First-principles data

Sc<sub>4</sub>RhCu<sub>3</sub> (space group Pmmm) was studied in DFT (r2SCAN), where its plasma energy ħω_p equals 4.91 eV, its r.m.s. Fermi speed equals 4.78 ×10⁵ m/s, its interconnect figure of merit ρλ equals 10.4 ×10⁻¹⁶ Ω m², its minimum plasma frequency equals 4.85 eV, its maximum plasma frequency equals 4.99 eV and its ρλ along the most favorable axis equals 10.2 ×10⁻¹⁶ Ω m².
Na<sub>2</sub>PuAlH<sub>8</sub> (space group P2/m) was studied in DFT (r2SCAN), where its theoretical energy band gap equals 0.25 eV.
Within r2SCAN+rVV10, CaFeC (space group P4/nmm) is found to have a bulk modulus of 64 GPa.
Within r2SCAN+rVV10, Tl<sub>4</sub>AtCl<sub>3</sub> (space group Cmmm) is found to have a DOS-weighted average of E − E<sub>VBM</sub> over occupied Cl 3p states of -2.53 eV.
Within DFT (r2SCAN), TiTaMo (space group Cmcm) is found to have a volume-normalized absorption cross section of a small nanosphere in water (400–700 nm) of 13 μm²/μm³ and a volume-normalized absorption cross section of a small nanosphere in water (700–1350 nm) of 4.1 μm²/μm³.
Within DFT (r2SCAN), Y<sub>4</sub>PdSn<sub>3</sub> (space group Pmm2) is found to have a N(E<sub>F</sub>) including spin-orbit coupling of 0.62 per eV per atom.
Within hybrid DFT (HSE06), the (001) surface plane of CuGa<sub>2</sub>AsSe<sub>2</sub> (space group I-4m2) (terminated by half a plane of Cu over Se, from the bulk band edges) is found to have a surface electron affinity χ of 4.29 eV.
Within r2SCAN+D3(BJ), MgSnAs2 (space group Pna21) is found to have a lowest zone-center optical phonon frequency (negative if imaginary) of 47.31 cm⁻¹.
A titanium vacancy defect in ordered inverse spinel dizinc titanate was studied in r2SCAN with HSE06 band edges (remark: further charges may be stable), where its number of singly occupied orbitals in the -3 charge state equals 1 and its number of singly occupied orbitals in the -4 charge state equals 0.00.
Within DFT (r2SCAN), the (10-11) surface plane of Ta<sub>10</sub>Ga<sub>6</sub>C (space group P-31m) (terminated by half a plane of Ta<sub>2</sub>C over TaGa) is found to have an electron work function of 3.98 eV.
Cr<sub>2</sub>OsC (space group R-3m) was studied in DFT (r2SCAN), where its modulus of rigidity (G) equals 152 GPa and its modulus of elasticity equals 379 GPa.
Within DFT (r2SCAN), Mg<sub>2</sub>CdTe<sub>3</sub> (space group P4<sub>2</sub>/mmc) is found to have a total magnetic moment per atom of 0.00 μ_B/atom.
Within strained cells' levels (r2SCAN, without spin-orbit coupling), SrZn2Sb2 (space group Pnma) (temperature: 300, bands: hse06, carriers: holes, doping: 19) is found to have a hole deformation potential of 2.5 eV.
Nb2Te4O13 (space group P-1) was studied in DFT (r2SCAN), where its bulk-to-shear modulus ratio equals 1.24, its speed of sound (longitudinal) equals 4.14 km/s, its shear wave velocity equals 2.58 km/s, its Debye sound velocity v<sub>D</sub> equals 2.84 km/s, its Debye temperature θ<sub>D</sub> equals 345 K and its minimum phonon thermal conductivity equals 0.86 W/m·K.
Within r2SCAN+U, Cu<sub>5</sub>FeRh<sub>6</sub>O<sub>13</sub> (space group P-6m2) is found to have a ΔH<sub>f</sub> of -0.96 eV atom⁻¹.
Within PBEsol+SOC, EuCu4Sn2 (space group I4/mcm) is found to have a mean density of states in a window of roughly ±0.4 eV centred on E<sub>F</sub> of 0.948 states/eV per atom, a largest local magnetic moment (spin contribution) of 6.505 Bohr magnetons and a magnitude of the largest atomic orbital magnetic moment of 0.444 Bohr magnetons.